Calculated properties

Ba<sub>3</sub>NiO<sub>9</sub>OsRu in P-3m1 was studied in r²SCAN, where its cell volume equals 404.1 Å³ and its number of formula units Z equals 2.
Fe<sub>8</sub>Mo<sub>3</sub>Ti in P3m1 was studied in r²SCAN, where its cell volume (12 atoms) equals 157.2 Å³.
FePt<sub>5</sub> in C2/m was studied in MEAM (force field), where its cell volume (12 atoms) equals 174.3 Å³ and its volume per atom equals 14.53 Å³.
Within r²SCAN, ordered SrZr<sub>0.5</sub>Ti<sub>0.5</sub>O<sub>3</sub> in Pmm2 is found to have a cell volume of 132.7 Å³ and a number of atoms in the cell of 10.
Within MACE-MPA-0 (machine-learned potential), AuLiPd<sub>6</sub>Pt<sub>4</sub> in I4/mmm is found to have a cell volume of 371.7 Å³ and a number of formula units Z of 2.
Within r²SCAN, M-DyO<sub>4</sub>Ta is found to have a cell volume of 293.5 Å³ and a number of atoms in the cell of 24.
Within PBE, delta-Al<sub>3</sub>Ni<sub>2</sub> in P-3m1 is found to have a cell volume of 69.41 Å³ and a number of formula units Z of 1.
Within r²SCAN, HfSeSi in P4/nmm is found to have a cell volume (6 atoms) of 115.7 Å³.
Within r²SCAN, Rb6PaO6 in R-3 is found to have a cell volume (hexagonal axes, 39 atoms) of 862.7 Å³.
Ag<sub>2</sub>GaY<sub>4</sub>Zn in R-3m was studied in HSE06, where its cell volume (hexagonal axes, 24 atoms) equals 570.4 Å³ and its volume per atom equals 23.77 Å³.
Within PBE, La<sub>2</sub>Si<sub>3</sub>Y<sub>2</sub> in P-6m2 is found to have a cell volume of 220.7 Å³ and a number of formula units Z of 1.
In3Ga2AlP6 in P3m1 was studied in PBEsol, where its cell volume equals 272.8 Å³, its number of formula units Z equals 1 and its volume per atom equals 22.73 Å³.
Sc2SeTe in R3m was studied in TPSS, where its cell volume (hexagonal axes) equals 276.3 Å³ and its number of formula units Z equals 3.
WC-type MoN in P-6m2 was studied in PBE, where its cell volume (Z = 1) equals 20.39 Å³.
CoGeMg in P4/nmm was studied in MACE-MPA-0 (machine-learned potential), where its cell volume (Z = 2) equals 94.14 Å³.
N<sub>6</sub>TaW<sub>4</sub>Zr in P3m1 was studied in PBEsol, where its cell volume (12 atoms) equals 124.0 Å³.